First-principles data

IrPTe in P213, at 300 K
functional: r²SCAN
median free path ℓ of the phonons that carry heat: 170 nm
thermal-conductivity-weighted median phonon group velocity: 2.6 km/s
median τ of heat-carrying phonons: 75 ps